{"formula": "InLa₄", "sg": "P2₁/c", "xc": "r2SCAN", "incompressibility [GPa]": 34}